1. Ag2SeS3 (Cc): r²SCAN incompressibility K 28.6 GPa